First-principles data

Mg4VO5 in R-3m
functional: r²SCAN+U
total spin moment per formula unit: 0.00 μB

orthorhombic Ga2Sn2O5 in Pbcn
functional: r²SCAN+rVV10
magnetic moment: 0.00 μB per formula unit

monoclinic CoU2S5 in C2/c
functional: DFT-r2SCAN
magnetic moment per formula unit: 5.00 μB

orthorhombic Rb2TeS2 in Imm2
functional: r²SCAN+rVV10
net magnetic moment per f.u.: 0.00 Bohr magnetons

tetragonal Sr2ZrTiN4 in P4mm
functional: DFT-r2SCAN
net moment per formula unit: 0.00 μB

orthorhombic MnMoN in Pmn21
functional: DFT-PBEsol
magnetic moment: 0.00 μB per formula unit

trigonal MoTeS in P-3m1
functional: r²SCAN+rVV10
total magnetic moment: 0.00 μB/formula unit

tetragonal WFeAl in I4mm
functional: DFT-r2SCAN
net magnetic moment per f.u.: 0.00 Bohr magnetons

hexagonal Hf3Ti2PbB8 in P-6m2
functional: DFT-r2SCAN
total spin moment: 0.00 μB per formula unit

D024 TiPt3 in P63/mmc
functional: DFT-r2SCAN
total magnetic moment per formula unit: 0.00 μB

SnCF8 in Cm
functional: r²SCAN+rVV10
magnetic moment per formula unit: 0.00 μB

Eu3W2N7 in I4/mmm
functional: DFT-PBE
magnetic moment per formula unit: 17.94 μB

monoclinic Co2Fe3(BO3)5 in C2/c
functional: r²SCAN+U
total magnetic moment: 0.00 μB/formula unit

rhombohedral LaSb2FeO6 in R3
functional: DFT-HSE06
remark: another spin order may be lower
net magnetic moment: 5.0 μB/formula unit

orthorhombic MgZn3O4 in Pmn21
functional: DFT-r2SCAN
net moment per formula unit: 0.00 μB

monoclinic Au5O(BO3) in C2/c
functional: DFT-r2SCAN
total spin moment: 0.00 μB per formula unit